First-principles data

Calculations on hexagonal ScAuGa intermetallic (P63mc) with r²SCAN yield a D_calc of 9.422 g/cm3, a nearest-neighbor distance averaged over all atoms of 2.681 angstrom, a cell length a of 4.393 angstrom, a c lattice constant of 6.573 angstrom and a Ga-site bond length averaged over the 10 nearest neighbours of 2.876 angstrom.
With r²SCAN, we obtain for tetragonal lithium zinc aluminum sulfide LiZn2AlS4 (P-42m) a mean atomic volume of 19.4 Å³ per atom.
Calculations on monoclinic hafnium vanadium nickel silicide Hf3VNi2Si4 (Cm) with r²SCAN yield an E_form of -0.78 eV atom⁻¹.
With r2SCAN+rVV10, we obtain for orthorhombic AgInOCl2 (Cmcm) a magnetic moment per atom of 0.00 μ_B/atom.